BaMg2Sb2 in I4/mmm, tetragonal, (101) face, terminated by Sb over Mg, from the bulk band edges by r2SCAN+rVV10 -> E_vac − E_CBM 4.06 eV